Computed values

[r2SCAN+rVV10] Fm-3m Au(111)/P2_1/c Mg3P2O8(011) interface: shortest interatomic distance across the interface = 2.29 Å, interface dipole Δ = -0.257 eV
[r2SCAN+rVV10] Pm-3m ZrRu(100) on R-3 CrBr3(0001): shortest interatomic distance across the interface = 2.68 Å, interface dipole Δ = -1.16 eV
[r2SCAN+rVV10] Pm-3m RuAl(110)/Fm-3m PbSe(100) interface: shortest interatomic distance across the interface = 2.48 Å
[r2SCAN+rVV10] P-43m Cu3NbS4(110)/P4_2/mnm MgF2(100) interface: shortest interatomic distance across the interface = 2.00 Å
[r2SCAN+rVV10] R-3 BaSnF6(11-20)/Fd-3m C(111) interface: shortest interatomic distance across the interface = 2.69 Å
[r2SCAN+rVV10] P4/mmm FeNi(001) on P63/mmc MoTe2(0001): shortest interatomic distance across the interface = 2.46 Å, interface dipole Δ = 0.18 eV
[r2SCAN+rVV10] Pm-3m FeCo(110)/Pnma Cr3C2(001) interface: shortest interatomic distance across the interface = 2.25 Å
[r2SCAN+rVV10] R-3m CdCN2(01-12)/Fd-3m Si(100) interface, lattice match 2: shortest interatomic distance across the interface = 1.76 Å, interface dipole Δ = -0.650 eV
[r2SCAN+rVV10] Cmcm ZrSi(001)/F-43m SiC(110) interface: shortest interatomic distance across the interface = 1.98 Å, interface dipole Δ = -1.47 eV
[r2SCAN+rVV10] P6/mmm LaZn5(11-21)/Pnma Mg2SiO4(010) interface: shortest interatomic distance across the interface = 2.07 Å, interface dipole Δ = 0.289 eV
[r2SCAN+rVV10] P2_13 RhSi(100)/Pnma GeSe(100) interface: shortest interatomic distance across the interface = 2.42 Å, interface dipole Δ = 0.286 eV
[r2SCAN+rVV10] Cmcm TiSi2(021)/Fd-3m La2Hf2O7(110) interface: shortest interatomic distance across the interface = 1.69 Å, interface dipole Δ = 2.21 eV
[r2SCAN+rVV10] P6_3/mmc Re(0001)/Cmc2_1 Si2N2O(100) interface: shortest interatomic distance across the interface = 2.08 Å
[r2SCAN+rVV10] Fm-3m PtSn2(110)/F-43m ScPdSb(110) interface: shortest interatomic distance across the interface = 2.75 Å, interface dipole Δ = 0.53 eV
[r2SCAN+rVV10] Cmc2_1 Si2N2O(100)/P4_2/mnm SnO2(100) interface, lattice match 3: shortest interatomic distance across the interface = 1.68 Å
[r2SCAN+rVV10] R-3c LaCuO3(01-12)/I4_1/a SrWO4(001) interface: shortest interatomic distance across the interface = 2.47 Å, interface dipole Δ = -0.97 eV
[r2SCAN+rVV10] P6_3/mcm Zr5Al3C(0001)/Fddd TiSi2(001) interface: shortest interatomic distance across the interface = 1.84 Å
[r2SCAN+rVV10] P-6m2 NbN(10-12)/Fd-3m ZnAl2O4(100) interface, lattice match 3: shortest interatomic distance across the interface = 1.88 Å, interface dipole Δ = -2.41 eV
[r2SCAN+rVV10] P4/mmm TiAlN2(001) [rock salt (100)] on I41md NbP(001): shortest interatomic distance across the interface = 2.48 Å
[r2SCAN+rVV10] Pm-3m TmTl(110)/Pnma CaTiO3(100) interface: shortest interatomic distance across the interface = 2.19 Å, interface dipole Δ = 0.00410 eV
[r2SCAN+rVV10] P4_2/mnm TaO2(100)/Pmc2_1 AlGaN2(100) [wurtzite (11-20)] interface: shortest interatomic distance across the interface = 1.75 Å, interface dipole Δ = 1.52 eV
[r2SCAN+rVV10] P4_12_12 SiO2(101)/R-3 CaPtF6(01-12) interface: shortest interatomic distance across the interface = 1.61 Å
[r2SCAN+rVV10] P6_3/mmc Co(0001)/P-3c1 Mg4Ta2O9(0001) interface: shortest interatomic distance across the interface = 2.80 Å, interface dipole Δ = 1.12 eV
[r2SCAN+rVV10] Pbam Ti9Se2(100) on Cmc21 Cs2S3(110): shortest interatomic distance across the interface = 2.37 Å, interface dipole Δ = 0.93 eV
[r2SCAN+rVV10] P6_3/mmc Ru(10-11)/R3c BaB2O4(11-20) interface: shortest interatomic distance across the interface = 2.07 Å, interface dipole Δ = 2.16 eV
[r2SCAN+rVV10] P6_3/mmc Ti(0001)/R-3m GeSb2Te4(0001) interface: shortest interatomic distance across the interface = 2.56 Å
[r2SCAN+rVV10] Fm-3m NbN(100)/F-43m ScPdSb(100) interface: shortest interatomic distance across the interface = 2.06 Å, interface dipole Δ = -0.799 eV
[r2SCAN+rVV10] Pca2_1 PtGeSe(010)/I-42d CuAlTe2(001) interface: shortest interatomic distance across the interface = 2.31 Å, interface dipole Δ = -0.427 eV
[r2SCAN+rVV10] Pmmn Cu3Sn(001) on I-42d CuInS2(101): shortest interatomic distance across the interface = 2.44 Å, interface dipole Δ = -0.509 eV
[r2SCAN+rVV10] Pm-3m Pd3Sn(100)/C2/m Al2O3(100) interface: shortest interatomic distance across the interface = 2.45 Å, interface dipole Δ = 1.17 eV
[r2SCAN+rVV10] I4/mcm CuAl2(110)/C2/m SrBi2O4(100) interface: shortest interatomic distance across the interface = 1.82 Å, interface dipole Δ = 1.74 eV
[r2SCAN+rVV10] Fm-3m YP(100) on Pm-3m BaSnO3(100): shortest interatomic distance across the interface = 2.49 Å, interface dipole Δ = 0.265 eV